Computed values

| Crystal | Symmetry | Functional | Result |
|---|---|---|---|
| Zn$_{11}$Sn$_{3}$Ge$_{4}$Sb$_{2}$Te$_{10}$ | I$\bar{4}$m2 | r2SCAN+rVV10 | unit cell volume (Z = 2) 1693 Å³ |
| SnGeO$_{4}$ | Cm | DFT-PBEsol | cell volume V 299.4 Å³; number of formula units Z 4 |
| ZrCCl$_{8}$ | P$\bar{1}$ | r2SCAN+rVV10 | volume of the unit cell (Z = 2) 527.4 Å³ |
| PbMg(TeO$_{3}$)$_{2}$ | R$\bar{3}$ | DFT-r2SCAN | volume of the unit cell (hexagonal axes, 30 atoms) 466.5 Å³ |
| La$_{3}$NiRh$_{2}$In$_{2}$Sn | Amm2 | DFT-r2SCAN | cell volume V (18 atoms) 409.3 Å³; volume per atom 22.74 Å³ |
| ScIn$_{3}$O$_{6}$ | P1 | DFT-r2SCAN | unit cell volume (80 atoms) 1025 Å³ |
| Ti$_{2}$In$_{2}$N | P$\bar{3}$m1 | DFT-r2SCAN | unit cell volume (5 atoms) 81.75 Å³; volume per atom 16.35 Å³ |
| Mg$_{3}$Co$_{4}$Ge$_{3}$ | I4/mmm | DFT-r2SCAN | unit cell volume (20 atoms) 279.0 Å³ |
| ordered AlSe$_{0.5}$S$_{0.5}$ | P$\bar{6}$m2 | rev-vdW-DF2 | unit cell volume 187.6 Å³; number of atoms in the cell 8; volume per atom 23.45 Å³ |
| KRbPd3Te4 | Fdd2 | MACE-MPA-0 (machine-learned potential) | unit cell volume 2254 Å³; number of atoms in the cell 72 |
| rock-salt TaC | Fm-3m | DFT (LDA) | volume of the conventional unit cell (Z = 4) 86.05 Å³; volume per atom 10.76 Å³ |
| rock-salt BaS | Fm-3m | PET-MAD-S 1.6+D3(BJ) (machine-learned potential) | cell volume 260.6 Å³; number of atoms in the cell 8 |
| PbGe9 | I-4m2 | MACE-MPA-0 (machine-learned potential) | volume of the unit cell 499.4 Å³; number of atoms in the cell 20; volume per atom 24.97 Å³ |
| HfZr2TaTe8 | C2/m | r2SCAN+rVV10 | cell volume V (Z = 2) 717.5 Å³ |
| Ni$_{5}$SiAs | P4/mmm | LAK | unit cell volume (Z = 1) 84.54 Å³; volume per atom 12.08 Å³ |
| Y$_{2}$IrSi$_{2}$ | P4/mbm | DFT-HSE06 | volume of the conventional unit cell (10 atoms) 187.5 Å³ |
| Zr$_{4}$ZnCdC$_{2}$ | P$\bar{6}$m2 | DFT-r2SCAN | unit cell volume 141.9 Å³; number of formula units Z 1 |
| CuFeV$_{2}$O$_{6}$ | R3 | PBE+U | volume of the conventional unit cell (hexagonal axes) 313.5 Å³; number of atoms in the cell 30 |
| Cu$_{2}$Ga$_{6}$As$_{3}$PTe$_{4}$ | Fmm2 | DFT-r2SCAN | unit cell volume (64 atoms) 1575 Å³ |
| zinc-blende gallium arsenide | F$\bar{4}$3m | revPBE | unit-cell volume 193.9 Å³; number of formula units Z 4 |
| tetragonal sodium borohydride | P4$_{2}$/nmc | r2SCAN+rVV10 | cell volume V 104.6 Å³; number of formula units Z 2 |
| NbN | Fm-3m | PW91 | unit cell volume (8 atoms) 88.57 Å³; volume per atom 11.07 Å³ |
| palladium sulfide (PdS) | P6$_{3}$/mmc | DFT-PBEsol | unit cell volume (4 atoms) 62.87 Å³ |
| NaYTe4O10 | P42/nbc | MS2 | unit-cell volume (Z = 4) 1079 Å³ |